Formula; Space group; Theory; Remark; Result
SrRhZnSi2; I-4m2; DFT (r2SCAN); -; "cell volume V 180.5 Å³; number of atoms in the cell 10"
Ta₃W₂Rh; P4/mmm, #123; DFT (r2SCAN); -; unit-cell volume (6 atoms) 99.29 Å³
CsCu₃SSe; Cm, #8; hybrid DFT (HSE06); -; unit cell volume (Z = 2) 361.4 Å³
HfZrSb; Pnma, #62; DFT (r2SCAN); -; "conventional cell volume 267.2 Å³; number of formula units Z 4"
SrPdGeN; P4/nmm, #129; DFT (r2SCAN); -; "volume of the conventional unit cell 143.5 Å³; number of formula units Z 2; volume per atom 17.94 Å³"
CsGaH₄; F4̄3m, #216; HISS; -; unit-cell volume (24 atoms) 489.0 Å³
TaWNi₁₄; P4/mmm, #123; DFT (r2SCAN); -; "unit cell volume 178.6 Å³; number of atoms in the cell 16"
rock-salt LaTe; Fm-3m; r²SCAN+rVV10; -; "unit cell volume 269.8 Å³; number of atoms in the cell 8"
Li₃NbS₂Se₂; Cmm2, #35; hybrid DFT (HSE06); -; "unit cell volume 469.8 Å³; number of formula units Z 2"
Ba₂AgSbO₆; I4/m, #87; N12; -; cell volume (20 atoms) 287.7 Å³
LaAgSn; F4̄3m, #216; DFT (PBEsol); -; "conventional cell volume 326.6 Å³; number of atoms in the cell 12; volume per atom 27.21 Å³"
CeZnGeO; P4/nmm, #129; DFT (r2SCAN); -; volume of the conventional unit cell (8 atoms) 139.4 Å³
YGa2; P6/mmm; DFT (PBEsol); -; unit cell volume (3 atoms) 60.63 Å³
RuPt₂O₆; P3̄1m, #162; r²SCAN+rVV10; -; conventional cell volume (9 atoms) 102.9 Å³
Pb₂CdMnS₂Br₄; C2/m, #12; r²SCAN+U+rVV10; -; cell volume (20 atoms) 530.0 Å³
Rb₂Ge₂PAs; P3m1, #156; DFT (r2SCAN); -; "unit cell volume 168.0 Å³; number of atoms in the cell 6"
EuRhF₆; P1̄, #2; DFT (r2SCAN); -; "cell volume 118.7 Å³; number of atoms in the cell 8"
VPd₆Au₂; C2/m, #12; HSE12s; doubtful; "unit cell volume (18 atoms) 283.0 Å³; volume per atom 15.72 Å³"
La2Y2PSbBi2; P2/m; DFT (r2SCAN); -; "unit-cell volume 252.4 Å³; number of atoms in the cell 8"
Bi₂MnFeO₆; Cm, #8; r²SCAN+U+rVV10; -; unit-cell volume (Z = 2) 259.4 Å³
LaFePdSb₂; P4/nmm, #129; SevenNet-0 (machine-learned potential); -; "cell volume 220.1 Å³; number of atoms in the cell 10"
gadolinium orthoborate; C2/c, #15; DFT (r2SCAN); -; "unit-cell volume 679.2 Å³; number of formula units Z 12; volume per atom 11.32 Å³"
orthorhombic vanadia; Pmmn, #59; AM05; -; unit cell volume (Z = 2) 198.5 Å³
UCu₂; Cmcm, #63; optPBE-vdW; doubtful: the cell isn't fully relaxed; "unit cell volume 205.6 Å³; number of atoms in the cell 12; volume per atom 17.14 Å³"
Ag₃In; I4/mmm, #139; DFT (r2SCAN); -; unit cell volume (8 atoms) 146.9 Å³
In₃GaP₃As; Pm, #6; DFT (r2SCAN); -; "unit-cell volume 199.4 Å³; number of atoms in the cell 8"
ordered In₀.₅Ga₀.₅As; Cmmm, #65; r²SCANh; -; volume of the unit cell (48 atoms) 1279 Å³
Cd₄SSe₂Te; I4̄, #82; Stillinger-Weber (force field); -; unit cell volume (16 atoms) 454.5 Å³
CoOF; P42/m; r²SCAN+U; -; "unit-cell volume 124.3 Å³; number of atoms in the cell 12"
SnSiO4; P321; DFT (PBEsol); -; "conventional cell volume 234.4 Å³; number of atoms in the cell 12"
Na₄Co₃O₈; P4₁32, #213; r²SCAN+U; -; "unit cell volume 640.2 Å³; number of formula units Z 4; volume per atom 10.67 Å³"
Pt3Se4Te2; Cm; rVV10; -; cell volume V (Z = 2) 419.2 Å³